Simulation summary

BaK6O20P8 (P-1), window: 120 400
functional: r2SCAN+rVV10
frequency of the most intense Raman mode in the 120–400 cm⁻¹ range: 312 cm^-1
dS/dΩ of the strongest Raman line within 120–400 cm⁻¹: 21.4 10⁻⁹ per cm and steradian
total Raman dS/dΩ (non-LO modes, 120–400 cm⁻¹): 97.9 10⁻⁹ per cm and steradian
area of the most intense Raman band in the 120–400 cm⁻¹ range as a percentage of the full-spectrum area: 11 %
frequency of the highest optical mode at q = 0 neglecting LO–TO splitting: 1316 cm^-1

matlockite (lead chlorofluoride), window: 120 400
functional: PBEsol
frequency of the most intense Raman mode in the 120–400 cm⁻¹ range: 159 cm^-1
dS/dΩ of the strongest Raman line within 120–400 cm⁻¹: 246.1 10⁻⁹ per cm and steradian
total Raman dS/dΩ (non-LO modes, 120–400 cm⁻¹): 529.2 10⁻⁹ per cm and steradian
area of the most intense Raman band in the 120–400 cm⁻¹ range as a percentage of the full-spectrum area: 40 %
frequency of the highest optical mode at q = 0 neglecting LO–TO splitting: 287 cm^-1